formula  symmetry  system  theory  remark  result
InPtF6  C2/m  -  r2SCAN+rVV10  -  electron effective mass along a direction 3° from [10−1] 1.2 mₑ; electron effective mass along a direction 3° from [101] 6.8 mₑ
La2RbCsO4  P-6m2  uniaxial strain ε = -3% along [1-100]  LDA  -  cell volume per atom 19.0 A^3/atom
BiGaPt2Zr2 (001)  I-42d  outermost layer Zr2GaBi, subsurface 2 Pt, from the bulk band edges  HSE06  -  surface IP 4.38 eV
NbCs2Br6  Fm-3m  -  r2SCAN+rVV10  -  principal EFG component Vzz at the Cs site -1.11 ×10²¹ V/m²; EFG asymmetry (Cs) 0.00; unsigned quadrupole coupling constant (QCC) of Cs 0.092 MHz; highest NQR transition frequency for Cs 0.020 MHz; principal EFG component Vzz at the Nb site -13.9 ×10²¹ V/m²; EFG asymmetry (Nb) 0.00
cubic ScPt3 (100)/hexagonal BeO (10-10)  -  -  r2SCAN+rVV10 with HSE06 band edges  this method failed a lab check: a barrier's change between two metals on one substrate  ΦBn 5.12 eV; ΦBp 4.47 eV
HoTl3S3  P2_1/m  -  derived from DFT (r2SCAN)  4f levels left out  band gap of the r2SCAN starting point for G0W0 1.23 eV
ZnCd2MgTe4  R3m  -  r2SCAN  -  hole effective mass mh* harmonically averaged over directions 0.286 mₑ
dolomite calcium magnesium dicarbonate  R-3  -  r2SCAN  -  theoretical minimum direct energy gap 6.25 eV
HgMgRb2I6  P1  -  r2SCAN+rVV10  -  energy above hull (E_hull) 52 meV atom⁻¹; cohesion energy 2.41 eV/atom; mass density 4.68 g/cm^3; formation energy with SOC -1.104 eV/atom
Ga4V2Dy (301)  I4/mmm  -  r2SCAN  -  workfunction 3.87 eV
FeWP  Pnma  -  r2SCAN  -  total DOS at the Fermi energy calculated with SOC 0.46 per eV per atom; cohesive energy Ec including the spin-orbit interaction 5.46 eV/atom
Al3CuNi2Zr3  P-62m  -  r2SCAN  -  interband contribution to ε2 at 3 eV 14; interband contribution to ε2 at 5 eV 10